Simulation summary

BeTi2Cs2As4 (space group P4_2/mcm) | r2SCAN+rVV10 | total magnetic moment 0.00 μB per formula unit
CoSmSi (space group P4/nmm) | r2SCAN meta-GGA (remark: 4f moments left out) | total magnetic moment 0.00 μB per formula unit
LiNbO3-type ZnGeO3 (space group R3c) | HSE06 hybrid DFT | total magnetic moment 0.00 μB per formula unit
Ca2CoFeO6 (space group I4/m) | r2SCAN+U | total magnetic moment 7.0 μB per formula unit
Na3As-type Na3Sb | r2SCAN+rVV10 | total magnetic moment 0.00 μB per formula unit
GaZr2 (space group I4/mcm) | HSE06+D3 | total magnetic moment 0.00 μB per formula unit
TlCuO (space group Cmcm) | r2SCAN+rVV10 | total magnetic moment 0.00 μB per formula unit
FeYCsS3 (space group Cmcm) | r2SCAN+rVV10 | total magnetic moment 0.00 μB per formula unit